Computed values

## orthorhombic ScFeGa (Imma)
r2SCAN+SOC results
orbital magnetic moment of scandium with spins along the b axis: -0.003 μB
Sc orbital magnetic moment (spin quantization axis along c): -0.003 μB

## VZnSn4 (P4/mcc)
r2SCAN+SOC results
V orbital magnetic moment (spin quantization axis along c): -0.040 μB
orbital moment μ_L of V for spins parallel to the a axis: -0.041 μB

## K3MnO4 (I-42m)
r2SCAN+SOC results
Mn orbital magnetic moment (spin quantization axis along c): -0.022 μB
orbital moment μ_L of Mn for spins parallel to the a axis: -0.022 μB

## cubic Y12MgFe6 (Im-3)
r2SCAN+SOC results
orbital moment μ_L of Y for spins parallel to the a axis: -0.003 μB
orbital moment μ_L of Fe for spins parallel to the a axis: 0.039 μB

## tetragonal VFe6Al (P4/mmm)
r2SCAN+SOC results
V orbital magnetic moment (spin quantization axis along c): -0.024 μB
orbital moment μ_L of V for spins parallel to the a axis: -0.028 μB

## cubic CaCu3Ga2Sb2O12 (Pn-3)
r2SCAN+SOC results
orbital moment μ_L of Cu for spins parallel to the a axis: 0.043 μB

## WCrRhIr (Pmmm)
r2SCAN+SOC results
Cr orbital magnetic moment (spin quantization axis along c): -0.010 μB
orbital magnetic moment of chromium with spins along the b axis: 0.005 μB

## vacancy-ordered double perovskite Cs2TcCl6 (Fm-3m)
r2SCAN+SOC results
Cl orbital magnetic moment (spin quantization axis along c): 0.003 μB
orbital moment μ_L of Cl for spins parallel to the a axis: 0.003 μB

## tetragonal Ti2MnNiPt2Ga2 (P-4m2)
r2SCAN+SOC results
orbital magnetic moment of gallium with spins along the b axis: 0.001 μB

## monoclinic CuSO3 (C2/m)
r2SCAN+SOC results
m_orb(Cu) for M ∥ [0.87 0 1]: 0.022 μB
orbital magnetic moment of copper with spins along the b axis: 0.029 μB

## cubic CoNi7 (Fm-3m)
r2SCAN+SOC results
orbital moment μ_L of Co for spins parallel to the a axis: 0.081 μB

## tetragonal Fe2Co4Zn2C (I4/mmm)
r2SCAN+SOC results
Co orbital magnetic moment (spin quantization axis along c): 0.030 μB
C orbital magnetic moment (spin quantization axis along c): -0.003 μB
orbital moment μ_L of Co for spins parallel to the a axis: 0.053 μB
orbital moment μ_L of C for spins parallel to the a axis: -0.001 μB

## rhombohedral Cr2RhC (R3m)
r2SCAN+SOC results
orbital magnetic moment of rhodium with spins along the b axis: 0.005 μB

## FeRh2Ir2 (Immm)
r2SCAN+SOC results
m_orb(Fe) for M ∥ [0.81 0 1]: 0.112 μB
m_orb(Rh) for M ∥ [0.81 0 1]: -0.005 μB
orbital magnetic moment of iron with spins along the b axis: 0.090 μB
orbital magnetic moment of iridium with spins along the b axis: -0.001 μB

## orthorhombic Y3Fe (Cmcm)
r2SCAN+SOC results
Fe orbital magnetic moment (spin quantization axis along c): 0.047 μB

## orthorhombic La2CoCuAu (Cmcm)
r2SCAN+SOC results
Co orbital magnetic moment (spin quantization axis along c): 0.067 μB
orbital magnetic moment of cobalt with spins along the b axis: 0.063 μB